Calculated properties

Q: What does DFT-r2SCAN give for MgSr3O (Pm-3m) (remark: the crystal is unstable)?
A: The energy released on reaction with solid magnesium is 0.28 eV per Mg atom.